| Compound | Space group | Functional | Result |
|---|---|---|---|
| MoVTe₄ | P6̄m2, #187 | r²SCAN+SOC | orbital moments (spins along c, V) -0.012 μB; orbital moments (spins along a, V) 0.018 μB |
| HfCuTlS₃ | Cmcm, #63 | r²SCAN+rVV10 | density 7.18 g/cm³; energy above competing phases -74 meV/atom; cohesive energy 4.91 eV/atom |